{"compound": "Rb3KSb2O5", "space_group": "Cm", "method": "r2SCAN+SOC", "spin splitting ΔEVB [meV]": 0.00, "spin splitting of the conduction band [meV]": 0.00}
{"compound": "NiRhIr4", "space_group": "P4/mmm", "method": "r2SCAN", "rigidity modulus [GPa]": 195, "modulus of elasticity in tension [GPa]": 489, "lateral contraction ratio ν": 0.25, "density [g/cm³]": 19, "incompressibility K [GPa]": 331, "universal anisotropy index A^U": 0.25}
{"compound": "NaSm3GeS7", "space_group": "P63", "method": "r2SCAN", "remark": "signs depend on the cell's orientation", "piezoelectric coefficient d14 [pC/N]": -2.2, "piezoelectric coefficient d15 [pC/N]": -4.7, "piezoelectric coefficient d31 [pC/N]": -15.4, "piezoelectric coefficient d33 [pC/N]": 37.8}
{"compound": "Be2PN3", "space_group": "Cmc21", "system": "-0.75% uniaxial strain parallel to [001]", "method": "r2SCAN", "computed smallest direct gap [eV]": 5.701}
{"compound": "BaAuZnGa2", "space_group": "I-4m2", "method": "r2SCAN", "bulk modulus [GPa]": 59}
{"compound": "Mn3O2F4", "space_group": "C2/m", "method": "r2SCAN+U", "electron effective mass m* [m_0]": 3.80}
{"compound": "hcp zinc metal", "space_group": "P63/mmc", "method": "vdW-DF2", "remark": "it relaxed far from the starting structure", "C33 [GPa]": 20.3, "C44 [GPa]": 4.7, "C66 [GPa]": 31.4, "experimental value": "C33 = 61 GPa (hcp), C44 = 38.79 GPa (hcp, single crystal, 295 K, adiabatic), C66 = 67 GPa (hcp, single crystal, from (c11-c12)/2)"}
{"compound": "Hg3ZrSe2Cl6", "space_group": "P21/c", "method": "r2SCAN+rVV10", "one-dimensional rms displacement of Hg atoms at 0 K [Å]": 0.045, "one-dimensional rms displacement of Zr atoms at 0 K [Å]": 0.042, "one-dimensional rms displacement of Se atoms at 0 K [Å]": 0.046, "one-dimensional rms displacement of Cl atoms at 0 K [Å]": 0.067}
{"compound": "chalcopyrite AgAlTe2(101)/cubic GaN(110) junction", "method": "r2SCAN+rVV10", "work of separation W_sep [J/m²]": 0.792, "shortest distance across the interface [Å]": 1.91, "potential step due to the interface dipole [eV]": 0.261}
{"compound": "KLiMnCl6", "space_group": "P312", "method": "r2SCAN", "highest spin moment of any atom [μ_B]": 2.995}
{"compound": "V14N15", "space_group": "R-3m", "method": "r2SCAN", "volume per atom [Å³ per atom]": 8.5}
{"compound": "Fe2Pt3Al", "space_group": "Cmmm", "method": "r2SCAN", "enthalpy of formation [eV per atom]": -0.58}
{"compound": "Ca2AlF8", "space_group": "C2/m", "method": "r2SCAN", "K/μ": 2.57, "speed of sound (longitudinal) [km s⁻¹]": 5.96, "speed of sound (transverse waves) [km s⁻¹]": 3.01, "mean acoustic wave velocity [km s⁻¹]": 3.38, "Debye characteristic temperature [K]": 433, "glass limit of κ_lat [W/m-K]": 1.2}
{"compound": "BaThBr6", "space_group": "Pmma", "method": "r2SCAN+rVV10", "monolayer electron affinity χ [eV]": 3.97, "monolayer thickness excluding van der Waals radii [Å]": 9.49, "center-to-center distance between adjacent layers in the bulk [Å]": 11.58, "min. interlayer contact length [Å]": 3.55}
{"compound": "Zn3BeSe4", "space_group": "I-42m", "system": "F on Se's site, in the growth that favours it most", "method": "r2SCAN with HSE06 band edges", "formation energy at the VBM for charge state +1 [eV]": 0.56, "formation energy at the VBM for charge state -1 [eV]": 4.40, "formation energy at the VBM for charge state -2 [eV]": 7.73, "formation energy at the VBM for charge state -3 [eV]": 11.34}
{"compound": "TaVB2", "space_group": "Amm2", "method": "r2SCAN", "bulk modulus [GPa]": 290}
{"compound": "CsScO2", "space_group": "P63/mmc", "system": "keeping the CsLuO2 lattice", "method": "HSE06", "lowest q = 0 optical phonon frequency ν_opt (minus sign if imaginary) [1/cm]": -26.99}
{"compound": "SrMgMn(PO4)2", "space_group": "P-1", "system": "(-111)-oriented surface", "method": "r2SCAN+U", "surface energy γ [J/m²]": 0.65}
{"compound": "RbLaZnBr6", "space_group": "P-31c", "method": "HSE06", "computed minimum direct band gap [eV]": 4.75, "computed band gap with SOC [eV]": 4.60, "computed minimum direct band gap with spin-orbit coupling [eV]": 4.60}
{"compound": "InAl4P4As", "space_group": "R3m", "system": "+2% uniaxial strain along [1-100], other dimensions held", "method": "GFN1-xTB (tight binding)", "elastic strain energy [meV per atom]": 3.133, "longitudinal stress in uniaxial tension (+) or compression (−) [GPa]": 2.211}
{"compound": "orthorhombic barium difluoride", "system": "O substitutional on F, Wyckoff position 4c at (0.36, 0.25, 0.43)", "method": "r2SCAN with HSE06 band edges", "zero-phonon line (ZPL) for electron capture at q = 0 [eV]": 4.95, "relaxation energy for electron capture in charge state 0 [eV]": 1.40, "mean phonon energy ħω for electron capture at q = 0 [meV]": 29, "lower-bound estimate of the Huang–Rhys parameter S for electron trapping in charge state 0": 48.9, "emission maximum assuming radiative electron capture by a center of charge 0 [eV]": 3.55}
{"compound": "niobium oxide trichloride", "space_group": "P-421m", "method": "r2SCAN+rVV10", "in-plane (ab) electron effective mass [m_0]": 14, "me*[001] [m_0]": 13}
{"compound": "MnScInSe3", "space_group": "Cmcm", "method": "r2SCAN+rVV10", "Bader volume averaged over Mn sites [Å³]": 13.2, "Bader volume averaged over Sc sites [Å³]": 10.8, "Bader volume averaged over In sites [Å³]": 27.0, "Bader volume averaged over Se sites [Å³]": 31.2}
{"compound": "P63/mmc AuSn(10-11) on I41/amd TbAsO4(100)", "method": "r2SCAN+rVV10 with HSE06 band edges", "remark": "this method failed a lab check: a barrier's change between two metals on one substrate; 4f levels left out", "n-SBH [eV]": 1.42, "p-SBH [eV]": 4.58}